Calculations on the (01$\bar{1}$2) face of Ca$_2$MnIr$_3$ in R$\bar{3}$m (MnIr termination above Ca and, on the other side, Ca termination above 2 Ir) with r²SCAN yield a mean surface energy of 1.52 J/m² and a mean tensile surface stress averaged over directions of 1.6 N/m.
With r²SCAN, we obtain for the (211) face of Th3P4-type Nd$_3$S$_4$ (S termination above S and Nd and, on the other side, S termination above Nd) a mean surface energy of 0.71 J/m² and a mean tensile surface stress averaged over directions of 0.9 N/m.
With r²SCAN, we obtain for the (100) surface of Hf2Zr2C3 in C2/m (ending in HfZr over 2 C and, on the other side, ending in C over HfZr) a mean surface energy of 3.04 J/m² and a mean tensile surface stress averaged over directions of -0.3 N/m.
Calculations on the (001) face of PtGaCrO$_6$ in P4$_2$nm (GaO$_2$ termination above PtO$_2$ and, on the other side, CrO$_2$ termination above PtO$_2$) with r²SCAN yield a mean surface energy of 1.79 J/m² and a mean tensile surface stress averaged over directions of 1.5 N/m.
Calculations on the (111) face of MgCu4Sn-type LaMgNi$_4$ (half a plane of Ni termination above La and, on the other side, half a plane of Ni termination above Mg) with r²SCAN yield a mean surface energy of 1.55 J/m² and a mean tensile surface stress averaged over directions of 2.7 N/m.
Calculations on the (001) surface of inverse spinel Zn2SnO4 in Imma (ending in Zn over 2 O and, on the other side, ending in Sn2O4 over Zn) with r²SCAN yield a mean surface energy of 1.39 J/m², a filled surface states above valence top of 0.92 eV, an empty surface states below conduction bottom of 0.15 eV and a mean tensile surface stress averaged over directions of 0.8 N/m.
Calculations on the (0001) face of Fe$_3$Ge$_2$ in R$\bar{3}$m (2 Ge termination above 3 Fe and, on the other side, 3 Fe termination above Ge) with r²SCAN yield a mean surface energy of 1.40 J/m² and a mean tensile surface stress averaged over directions of 1.7 N/m.
Calculations on the (001) face of Y$_2$Pt$_3$CuSi$_4$ in P$\bar{4}$m2 (Pt termination above 2 Si and, on the other side, Y termination above Si) with r²SCAN yield a mean surface energy of 1.82 J/m² and a mean tensile surface stress averaged over directions of 1.4 N/m.
With r²SCAN, we obtain for the (010) face of Sr$_2$AgAuO$_4$ in C2/m (O termination above 2 Sr and, on the other side, AgAuO$_2$ termination above O) a mean surface energy of 1.13 J/m², a filled surface states above valence top of 0.60 eV, an empty surface states below conduction bottom of 0.74 eV and a mean tensile surface stress averaged over directions of 0.7 N/m.
Calculations on the (001) face of Cr$_3$PtN in P$\bar{4}$m2 (CrPt termination above Cr and, on the other side, Cr termination above N) with r²SCAN yield a mean surface energy of 1.89 J/m² and a mean tensile surface stress averaged over directions of 1.2 N/m.
Calculations on the (001) face of Zr$_2$FeNiIr$_2$Al$_2$ in P$\bar{4}$m2 (NiIr termination above ZrAl and, on the other side, ZrAl termination above FeIr) with r²SCAN yield a mean surface energy of 2.42 J/m² and a mean tensile surface stress averaged over directions of 3.0 N/m.
Calculations on the (103) surface of LaMgPdGe2 in I-4m2 (ending in half a plane of Mg over Ge and, on the other side, ending in half a plane of Mg over Pd) with r²SCAN yield a mean surface energy of 1.12 J/m² and a mean tensile surface stress averaged over directions of 1.2 N/m.
Calculations on the (111) surface of TaFeCoGa in F-43m (ending in Ga over Co and, on the other side, ending in Fe over Ta) with r²SCAN yield a mean surface energy of 2.71 J/m² and a mean tensile surface stress averaged over directions of 2.1 N/m.
Calculations on the (100) face of L12 VIr$_3$ (2 Ir termination above VIr and, on the other side, VIr termination above 2 Ir) with r²SCAN yield a mean surface energy of 3.44 J/m² and a mean tensile surface stress averaged over directions of 2.8 N/m.
With r2SCAN+rVV10, we obtain for the (0001) face of epsilon-GaTe (Te termination above Ga) a mean surface energy of 0.12 J/m², a cleavage energy of 15.5 meV/Å² and a mean tensile surface stress averaged over directions of 0.1 N/m.
Calculations on the (001) face of graţianite (Bi$_2$MnS$_4$) (S termination above Bi) with r²SCAN yield a mean surface energy of 0.18 J/m² and a mean tensile surface stress averaged over directions of 0.0 N/m.
Calculations on the (001) face of LaSnO in P4/nmm (Sn termination above Sn and, on the other side, La termination above 2 O) with r²SCAN yield a mean surface energy of 1.11 J/m² and a mean tensile surface stress averaged over directions of -0.4 N/m.
Calculations on the (110) surface of Mg3P2 in Ia-3 (ending in Mg2P over Mg2P2 and, on the other side, ending in Mg3P over 2 P) with r²SCAN yield a mean surface energy of 0.85 J/m², a filled surface states above valence top of 0.23 eV and a mean tensile surface stress averaged over directions of 0.0 N/m.
Calculations on the (101) face of Ru$_2$Zn$_3$Sn$_2$ in Pnma (Sn termination above Zn and Zn and, on the other side, Zn termination above Ru) with r²SCAN yield a mean surface energy of 1.51 J/m² and a mean tensile surface stress averaged over directions of 1.2 N/m.
Calculations on the (0001) surface of Cr2GaN in P63/mmc (ending in Cr over N and, on the other side, ending in Ga over Cr) with r²SCAN yield a mean surface energy of 1.98 J/m² and a mean tensile surface stress averaged over directions of 2.2 N/m.
With r2SCAN+U, we obtain for the (11$\bar{2}$0) face of ZnCr$_2$SnO$_6$ in R3 (O termination above O, O and ZnCr$_2$Sn) a mean surface energy of 1.80 J/m², a filled surface states above valence top of 0.83 eV, an empty surface states below conduction bottom of 0.80 eV and a mean tensile surface stress averaged over directions of 2.4 N/m.
Calculations on the (13$\bar{3}$) face of V$_3$(P$_2$S$_6$)$_2$ in C2 (2 P termination above 2 S and, on the other side, 2 P termination above V$_3$S$_{10}$) with r2SCAN+rVV10 yield a mean surface energy of 0.56 J/m² and a mean tensile surface stress averaged over directions of 0.5 N/m.
With r2SCAN+rVV10, we obtain for the (100) face of MgSn$_3$Te$_4$ in P4/mmm (MgSnTe$_2$ termination above Sn$_2$Te$_2$ and, on the other side, Sn$_2$Te$_2$ termination above MgSnTe$_2$) a mean surface energy of 0.43 J/m² and a mean tensile surface stress averaged over directions of 0.5 N/m.
With r²SCAN, we obtain for the (0001) face of Ti$_6$Sn$_2$P in P$\bar{6}$2m (Ti$_3$P termination above Ti$_3$Sn$_2$ and, on the other side, Ti$_3$Sn$_2$ termination above Ti$_3$P) a mean surface energy of 2.03 J/m² and a mean tensile surface stress averaged over directions of 0.6 N/m.
Calculations on the (11$\bar{2}$1) face of ErAgPb in P$\bar{6}$2m (half a plane of AgPb termination above Er and, on the other side, half a plane of AgPb termination above 2 Pb) with r²SCAN yield a mean surface energy of 1.04 J/m² and a mean tensile surface stress averaged over directions of 1.0 N/m.
Calculations on the (111) surface of GeSe2 in Fdd2 (ending in Se over Se and 2 Se and, on the other side, ending in Se over Ge and Se) with r2SCAN+rVV10 yield a mean surface energy of 0.23 J/m² and a mean tensile surface stress averaged over directions of 0.2 N/m.
Calculations on the (110) face of luzonite-type InGa$_3$P$_4$ (P termination above 2 Ga and, on the other side, InGaP$_2$ termination above P) with r²SCAN yield a mean surface energy of 0.83 J/m², an empty surface states below conduction bottom of 0.28 eV and a mean tensile surface stress averaged over directions of 0.6 N/m.
With r2SCAN+rVV10, we obtain for the (0001) surface of 3R-WS2 in R3m (ending in S over W) a mean surface energy of 0.19 J/m², a cleavage energy of 23.6 meV/Å² and a mean tensile surface stress averaged over directions of 0.1 N/m.
Calculations on the (210) face of Ca$_6$ZrSe$_8$ in Fm$\bar{3}$m (Se termination above 2 Ca (out of Ca$_2$ZrSe$_2$), Se, Ca$_2$Se$_2$ (out of Ca$_4$Se$_2$) and Se and, on the other side, Se termination above 2 Ca (out of Ca$_4$Se$_2$), Se, ZrSe$_2$ (out of Ca$_2$ZrSe$_2$) and Se) with r2SCAN+rVV10 yield a mean surface energy of 0.75 J/m², a filled surface states above valence top of 0.40 eV and a mean tensile surface stress averaged over directions of 0.4 N/m.
With r²SCAN, we obtain for the (001) face of Sc$_3$Se in Cmcm (ScSe termination above Sc and, on the other side, Sc termination above Sc) a mean surface energy of 1.17 J/m² and a mean tensile surface stress averaged over directions of 0.9 N/m.
Calculations on the (001) face of LaPt$_2$Sn$_2$ in P2$_1$/m (half a plane of La termination above Pt and, on the other side, half a plane of La termination above Sn) with r²SCAN yield a mean surface energy of 1.23 J/m² and a mean tensile surface stress averaged over directions of 0.2 N/m.
With r2SCAN+rVV10, we obtain for the (111) face of La$_2$AlSb$_4$ in P$\bar{4}$m2 (half a plane of Al termination above La) a mean surface energy of 0.80 J/m² and a mean tensile surface stress averaged over directions of 0.5 N/m.